## AlNi5Fe2 [I4/mmm]
r2SCAN results
remark: metallic, and in good metals electrons carry most of the heat
B/G ratio: 2.14
longitudinal speed of sound: 6.22 km/s
shear wave velocity: 3.33 km/s
average speed of sound: 3.72 km/s
θ_Debye: 497 K
minimum lattice thermal conductivity κ_min: 1.4 W/m·K

## Nb3Sc11O24 [P1], electron carriers
HSE06 + SOC results
remark: The electrons are so heavy that they may hop rather than move in bands, which the calculation assumes
thermopower S with 1e+18 carriers/cm³ at 300 K: -704 μV K⁻¹
thermopower S with 1e+19 carriers/cm³ at 300 K: -506 μV K⁻¹
thermopower S with 1e+20 carriers/cm³ at 300 K: -309 μV K⁻¹
thermopower S with 1e+21 carriers/cm³ at 300 K: -117 μV K⁻¹

## Hf3TiS8 [R-3m]
rSCAN results
remark: doubtful: it includes the strain energy of another functional's geometry
formation energy: -1.7 eV atom⁻¹

## Mn3SnGe2 [P6/mmm]
r2SCAN results
shear elastic modulus: 54 GPa

## WNb4Si3 [I4/mcm]
r2SCAN results
EFG Vzz (Nb): -1.43 ×10²¹ V/m²
EFG asymmetry (Nb): 0.20
Nb quadrupolar coupling constant CQ (absolute value): 11.1 MHz
maximum niobium nuclear quadrupole resonance (NQR) frequency: 1.84 MHz
EFG Vzz (W): -21.4 ×10²¹ V/m²
EFG asymmetry (W): 0.00

## amorphous Si37Ge8Se55
r²SCAN+rVV10 results
remark: a learned potential made the glass
ρ: 3.518 g/cm3
Young's modulus: 25.115 GPa
⟨CN⟩: 2.873
mean nearest-neighbour bond distance: 2.339 angstrom
formation energy relative to the pure elements: -0.267 eV atom⁻¹

## AgCuB2S4 [I-4], -1.2% biaxial strain in the (100) plane
r2SCAN results
lowest ω_opt(Γ) (< 0 if imaginary): 61.35 1/cm

## Nb2PuLiN4 [P2/m]
r2SCAN results
modulus of the Pu atomic spin moment with SO coupling: 3.67 μB

## Hg4CaF10 [I4/m]
r2SCAN results
hole effective mass mh* in the (001) plane: 10 mₑ
mh* along c: 8.9 mₑ

## substitutional Sc on the Ni site at the NiGe(010)/Ge(001) interface, 0.78×10¹⁴ per cm²
r2SCAN results
remark: another sort of site lies lower; an idealized interface; this method failed its lab check
energy to transfer the dopant from the NiGe interior to the interface: -1.18 eV

## RhCa2 [I4/mcm]
PBEsol results
formation energy: -0.3 eV atom⁻¹

## WOBr4 [I4]
r²SCAN+rVV10 results
volume per atom: 26 Å^3/atom